Simulation summary

Co1 Pd2 [Cmcm] was studied in MACE-MPA-0 (machine-learned potential), where its cell volume equals 169.8 Å³ and its number of atoms in the cell equals 12. Au4 Mn1 Te4 [I-42m] was studied in DFT (PBEsol), where its volume of the unit cell equals 478.3 Å³ and its number of formula units Z equals 2.